| compound | symmetry | theory | result |
|---|---|---|---|
| AuLa₂As | Cmcm, #63 | r2SCAN+rVV10 | band centre from the Fermi level (filled shells, As 4s) -10.25 eV; electrons per atom (filled shells, As 4p) 3.7; band centre from the Fermi level (filled shells, As 4p) -2.32 eV |
| Y3ScSn2C | Immm | r2SCAN meta-GGA | band centre from the Fermi level (filled shells, Sn 5p) -2.03 eV; electrons per atom (filled shells, C 2p) 3.4; band centre from the Fermi level (filled shells, C 2p) -2.54 eV |
| Bi₂In₂Ca | I4/mmm, #139 | r2SCAN+rVV10 | band centre from the Fermi level (filled shells, Bi 6p) -2.11 eV |
| Bi₂In₅ | C2/m, #12 | r2SCAN+rVV10 | band centre from the Fermi level (filled shells, Bi 6p) -2.71 eV |
| La3MnSe6 | Cmc21 | r2SCAN+rVV10 | band centre from the Fermi level (filled shells, Se 4p) -1.95 eV |
| HfAg₂Na₂Te₄ | C2/m, #12 | r2SCAN+rVV10 | band centre from the Fermi level (filled shells, Te 5p) -3.01 eV |
| TiInCuSe₂S | Cmcm, #63 | r2SCAN meta-GGA | band centre from the Fermi level (filled shells, Ti 3d) -3.03 eV; electrons per atom (filled shells, Se 4p) 4.6; band centre from the Fermi level (filled shells, Se 4p) -3.43 eV; electrons per atom (filled shells, S 3p) 4.8; band centre from the Fermi level (filled shells, S 3p) -4.30 eV |
| SnScTe | P4/nmm, #129 | r2SCAN+rVV10 | band centre from the Fermi level (filled shells, Te 5s) -11.25 eV; electrons per atom (filled shells, Te 5p) 4.5; band centre from the Fermi level (filled shells, Te 5p) -2.88 eV |
| CuCeRbBr₆ | P1̄, #2 | r2SCAN+rVV10 | band centre from the Fermi level (filled shells, Cu 3d) -2.26 eV; electrons per atom (filled shells, Br 4p) 5.4; band centre from the Fermi level (filled shells, Br 4p) -2.64 eV |
| Ta₂MnSe₂S₄ | Cc, #9 | r2SCAN+rVV10 | band centre from the Fermi level (filled shells, S 3p) -3.39 eV |
| PaMnSr₂S₆ | P2₁/c, #14 | r2SCAN meta-GGA | band centre from the Fermi level (filled shells, S 3p) -2.28 eV |
| V₃NbSe₂S₆ | Pmm2, #25 | r2SCAN+rVV10 | band centre from the Fermi level (filled shells, S 3p) -3.29 eV |
| Hf4AlC2Sb | P-6m2 | r2SCAN meta-GGA | band centre from the Fermi level (filled shells, Sb 5s) -10.24 eV; electrons per atom (filled shells, Sb 5p) 3.4; band centre from the Fermi level (filled shells, Sb 5p) -3.96 eV |
| BiGaCa₂Sb | Pmmn, #59 | r2SCAN+rVV10 | band centre from the Fermi level (filled shells, Bi 6p) -2.96 eV; electrons per atom (filled shells, Sb 5s) 1.7; band centre from the Fermi level (filled shells, Sb 5s) -9.30 eV; electrons per atom (filled shells, Sb 5p) 4.3; band centre from the Fermi level (filled shells, Sb 5p) -2.40 eV |
| Hf₄GeP₇ | Pm, #6 | r2SCAN meta-GGA | band centre from the Fermi level (filled shells, P 3p) -3.76 eV |
| La₆GeSb₂S₃ | C2/m, #12 | r2SCAN+rVV10 | band centre from the Fermi level (filled shells, Ge 4p) -1.25 eV; electrons per atom (filled shells, Sb 5s) 1.4; band centre from the Fermi level (filled shells, Sb 5s) -9.05 eV; electrons per atom (filled shells, Sb 5p) 3.6; band centre from the Fermi level (filled shells, Sb 5p) -2.21 eV; electrons per atom (filled shells, S 3p) 4.6 |
| Ta₂Ti₄C₃Sb₃ | C2/c, #15 | r2SCAN meta-GGA | band centre from the Fermi level (filled shells, Sb 5s) -10.08 eV; electrons per atom (filled shells, Sb 5p) 3.5; band centre from the Fermi level (filled shells, Sb 5p) -3.79 eV |
| Lu₃C₂H | Immm, #71 | r2SCAN meta-GGA | band centre from the Fermi level (filled shells, H 1s) -5.35 eV |